PET-OMat-S (machine-learned potential) gives Pd6Se (space group R-3m) a mean atomic volume of 15.7 Å³/atom.
PET-OMat-S (machine-learned potential) gives MnPd4 intermetallic (space group #2) (uniaxial strain ε = +1% along [010]) a mean atomic volume of 15.3 Å³/atom.
r²SCAN gives ErNiC2 (space group Amm2) a CIELAB lightness L* of 70, a color coordinate a* of 2, a yellowness (b*) of 10 and a colour coordinate C* (CIELAB) of 10.
r²SCAN gives Co3NiAl4 intermetallic (space group #123) an ε_1 at 633 nm of 0.00 and an imaginary part of the relative permittivity at 633 nm of 14.
PET-OMat-S (machine-learned potential) predicts that Ti6Nb2VZn3 intermetallic (space group #65) ((001) biaxial strain, ε = +1.2%) has a mean atomic volume of 16.4 Å³/atom.
HSE gives Gd2Pd2In intermetallic (space group #127) an electronic DOS in a window of about ±0.2 eV centered on the Fermi energy of 0.494 states/eV per atom, a spin polarization near E_F of 18.31 % and a largest local magnetic moment (spin contribution) of 7.128 μB.
r²SCAN predicts that YCd2 intermetallic (space group #191) has a hydrostatic bulk modulus of 60.0 GPa.
PET-OMat-S (machine-learned potential) gives Y2PdMn3Al4 intermetallic (space group #115) (remark: doubtful: it relaxed to a cell whose proportions differ from the given one's by over 8%; without LO-TO splitting) a maximum zone-center phonon frequency (no LO-TO splitting) of 340 cm⁻¹.
r²SCAN gives Y6AgAu5 intermetallic (space group #65) a maximum ρλ over the transport axes of 15.0 ×10⁻¹⁶ Ω m².
r²SCAN predicts that zinc tungsten oxide (ZnWO4) (space group #14) has an electron effective mass along the c axis of 0.31 mₑ, a conduction-band effective mass along b of 0.49 mₑ and an effective electron mass along a* of 6.2 mₑ.
r²SCAN predicts that Ba2Cu2Sn intermetallic (space group #15) has a σ_abs/V for a small spherical nanoparticle in water at λ = 400–700 nm of 22 μm²/μm³ and a σ_abs/V for a small spherical nanoparticle in water at λ = 700–1350 nm of 4.8 μm²/μm³.
r²SCAN gives cesium potassium selenide (CsKSe) (space group #129) an electron effective mass of 0.29 mₑ.
PET-OMat (a learned potential that was trained on PBE), at its own relaxed structure and not DFT's predicts that ZrAu2 intermetallic (space group #139) has an E_form of -0.62 eV per atom.
r²SCAN predicts that MnAuAl2 intermetallic (space group #123) has a K_0 of 120 GPa.
r²SCAN gives gallium selenide (GaSe2) (space group #1) a refractive index for light polarized at θ = 42° from z and φ = 33° from x of 2.518, a refractive index for light polarized at θ = 78° from z and φ = 137° from x of 2.715 and a refractive index for light polarized at θ = 50° from z and φ = −123° from x of 3.463.
r²SCAN predicts that the LiCu5As2S8 (320) surface (space group #6) (remark: may be polar) has a surface energy γ of 0.35 J m⁻².
r²SCAN gives scandium hafnium nitride (Sc2HfN) (space group #71) ((001) biaxial strain, ε = +2.4%) a lowest ω_opt(Γ) (< 0 if imaginary) of 146.2 cm⁻¹.
r²SCAN predicts that a (121)-oriented surface of yttrium aluminum silicide (Y2AlSi2) (space group #71) (top layer Y, then Si) has an electron work function of 3.42 eV.
HSE gives TiWPt2Al4 intermetallic (space group #25) ((001) biaxial strain, ε = -2%) an electronic DOS in a window of about ±0.2 eV centered on the Fermi energy of 0.289 states/eV per atom.
GGA-PBEsol gives scandium indium aluminum nitride (ScInAl2N4) (space group #115) a mean atomic volume of 12.5 Å³/atom.
PBEsol+D3(BJ) predicts that lead cadmium sulfide (PbCd3S4) (space group #9) (remark: doubtful: it includes the strain energy of another functional's geometry) has an E_form of -0.59 eV per atom.
r²SCAN predicts that CrCoRh4Ga2 intermetallic (space group #123) has an ε_2^inter(0.5 eV) of 26, an ε_2^inter(0.75 eV) of 33, an ε_2^inter(1 eV) of 41, an ε_2^inter(1.25 eV) of 41, an ε_2^inter(1.5 eV) of 36 and an ε_2^inter(2 eV) of 26.
r2SCAN+U predicts that Ag(VO)2(PO4)2 (space group #14) has a first-order pressure coefficient of the electronic gap of 13.0 meV/GPa, a theoretical V(dE_g/dV) of -1.05 eV, a theoretical volume deformation potential of the minimum direct band gap of -1.01 eV, a volume scaling exponent of the magnetic moment of 0.19 and a hydrostatic bulk modulus of 80.9 GPa.
r2SCAN+rVV10 shifted to the HSE06 gap predicts that potassium silver bromide (KAgBr4) (space group #15) has a refractive index n_b at 589 nm of 1.94, a refractive index along the c axis at 589 nm of 1.58 and a refractive index n at 589 nm for polarisation normal to (100) of 3.34.